Computed values

rhombohedral CoHfS$_3$ [R$\bar{3}$] by r²SCAN+rVV10 -> largest atomic magnetic moment 2.39 Bohr magnetons, magnetisation μ$_{0M}$ 0.00 T, magnetic energy difference ΔE = E$_{other}$ − E$_{FM}$ (lowest-energy other order) -39 meV per magnetic atom
(10$\bar{1}$0)-oriented hexagonal NbFeB surface [P$\bar{6}$2m], outermost layer B, subsurface Nb and, on the other side, outermost layer Fe, subsurface NbFeB by r2SCAN -> averaged surface energy E$_{surf}$ 3.38 J/m², isotropic part of the mean tensile surface stress 2.3 N/m
triclinic Bi$_{25}$GaO$_{39}$ [P1], Ni on the Ga site ($\mathrm{Ni_{Ga}}$) by r²SCAN with HSE06 band edges -> transition level ε(2+/3+) measured down from the CBM 3.29 eV, transition level ε(+/2+) measured from the VBM 0.69 eV, transition level ε(+/2+) measured down from the CBM 2.74 eV, transition level ε(0/+) measured from the VBM 0.84 eV, transition level ε(0/+) measured down from the CBM 2.59 eV
TiTaC [Imma] by r2SCAN -> net magnetization 0.00 Bohr magnetons per atom
monoclinic Pd$_2$AgS [P2$_1$/c] by r2SCAN -> mean Bader atomic volume of palladium 16.5 Å3, mean Bader atomic volume of silver 17.0 Å3, mean Bader atomic volume of sulfur 15.8 Å3
Sc6CuSn2 [P-62m] by r2SCAN -> shear modulus μ 34.6 GPa, E-modulus 89.7 GPa, Poisson ratio 0.30, ρ$_{calc}$ 4.69 g/cc, bulk modulus under hydrostatic loading 71.0 GPa, universal elastic anisotropy index 3.6
monoclinic Al$_7$BN$_8$ [Cm] by r2SCAN -> effective longitudinal optical phonon frequency 108 meV
Na5CrBr8 [Cmmm] by r²SCAN+U+rVV10 -> energy above the ground-state hull 21 meV per atom, ρ$_{calc}$ 3.44 g/cc
CaAgSb [P63mc], at 300 K by r²SCAN+rVV10 -> heat-carrier mean free path (median) 19 nm, median speed of heat-carrying phonons 2.0 km/s, median lifetime of the phonons responsible for heat conduction 9.2 ps
cubic CaTe$_2$ [Pa$\bar{3}$], As on the Te site ($\mathrm{As_{Te}}$), growth conditions most conducive to defect formation by r²SCAN+rVV10 with HSE06 band edges -> energy of formation for net charge +3 with the electron chemical potential at the VBM 0.80 eV, energy of formation for net charge +2 with the electron chemical potential at the VBM 1.21 eV, energy of formation for net charge +1 with the electron chemical potential at the VBM 0.97 eV, energy of formation for net charge 0 with the electron chemical potential at the VBM 1.86 eV, energy of formation for net charge -1 with the electron chemical potential at the VBM 2.88 eV
rhombohedral RhPd$_2$Pt$_2$ [R$\bar{3}$m] by r2SCAN -> L* 88, redness (a*) 1, b* value 1, CIELAB chroma C* 2
TaNbSi3As [Cm], on the lattice of TaNbAsP3 by HSE06 -> N(E) within ~0.2 eV of E$_F$ 0.481 states/eV per atom
monoclinic Na$_2$SrUBr$_8$ [P2/m] by r²SCAN+U -> first-neighbor distance r(U–Br) 2.78 Å, first-neighbor distance r(Na–Br) 2.84 Å, first-neighbor distance r(Sr–Br) 2.93 Å
alpha-copper(II) pyrophosphate [C2/c] by r2SCAN -> single-crystal elastic constant C44 82.9 GPa, single-crystal elastic constant C55 68.9 GPa, single-crystal elastic constant C66 28.8 GPa, single-crystal elastic constant C15 20.8 GPa, single-crystal elastic constant C25 36.8 GPa, single-crystal elastic constant C35 72.7 GPa
orthorhombic AlAsS$_3$ [Cmc2$_1$] by rev-vdW-DF2 -> net magnetization 0.00 Bohr magnetons per atom
monoclinic Ga$_2$AlAs$_2$P [Cm] by PBEsol -> conduction-band effective mass 0.15 m_e